Simulation summary

Q: What does r2SCAN+rVV10 give for amorphous Zr–Ta–O (29.5 at.% Zr, 3.3 at.% Ta and 67.2 at.% O) (remark: a learned potential made the glass)?
A: The lattice vibrational entropy at room temperature is 2.27 k_B per atom and the ZPE is 68.7 meV/atom.

Task: estimate the DFT (r2SCAN) result for Ca2Ag4InSn3 (P-4m2, no. 115).
Answer: energy above the convex hull 56 meV/atom, crystal binding energy relative to isolated atoms 3.08 eV atom⁻¹, density of states at the Fermi energy 0.42 per eV per atom, bare electronic specific heat coefficient γ 10.0 mJ/(mol K²), calculated density 6.77 g/cm^3 and formation energy with SOC -0.301 eV atom⁻¹

Q: What does r2SCAN+rVV10 give for amorphous GeTeSe (atomic ratio Ge:Te:Se = 5:81:14) (remark: a learned potential made the glass)?
A: The lattice vibrational entropy at room temperature is 6.05 k_B per atom and the ZPE is 17.8 meV/atom.

Q: What does DFT (r2SCAN) give for ZrPd2Zn (Pmmn, no. 59)?
A: The energy above the convex hull is 0.0 meV/atom, the crystal binding energy relative to isolated atoms is 4.54 eV atom⁻¹, the density of states at the Fermi energy is 0.50 per eV per atom, the bare electronic specific heat coefficient γ is 4.72 mJ/(mol K²) and the calculated density is 9.55 g/cm^3.

Task: estimate the r2SCAN+rVV10 result for Y8CS3 (R-3m, no. 166).
Answer: energy above the convex hull 56 meV/atom, crystal binding energy relative to isolated atoms 5.57 eV atom⁻¹, density of states at the Fermi energy 0.24 per eV per atom, bare electronic specific heat coefficient γ 6.8 mJ/(mol K²) and calculated density 4.50 g/cm^3

Q: What does r2SCAN+rVV10 give for Ag2PtI5 (Cm, no. 8)?
A: The energy above the convex hull is 27 meV/atom, the crystal binding energy relative to isolated atoms is 2.66 eV atom⁻¹, the density of states at the Fermi energy is 0.13 per eV per atom, the bare electronic specific heat coefficient γ is 2.48 mJ/(mol K²), the calculated density is 6.92 g/cm^3 and the formation energy with SOC is -0.179 eV atom⁻¹.

Q: What does DFT (r2SCAN) give for CrMn2Rh9 (P4/mmm, no. 123)?
A: The energy above the convex hull is 5 meV/atom, the crystal binding energy relative to isolated atoms is 5.11 eV atom⁻¹, the density of states at the Fermi energy is 0.91 per eV per atom, the bare electronic specific heat coefficient γ is 25.7 mJ/(mol K²) and the calculated density is 11.03 g/cm^3.

Q: What does DFT (r2SCAN) give for FeGa4 (Im-3m)?
A: The energy above the convex hull is 5 meV/atom, the crystal binding energy relative to isolated atoms is 3.28 eV atom⁻¹, the density of states at the Fermi energy is 0.29 per eV per atom, the bare electronic specific heat coefficient γ is 3.35 mJ/(mol K²) and the calculated density is 6.53 g/cm^3.